First-principles data

## Sr₃Pt₂Au (space group #65)
r²SCAN results
nearest neighbours (Sr–Pt): 3.16 Å
nearest neighbours (Sr–Au): 3.22 Å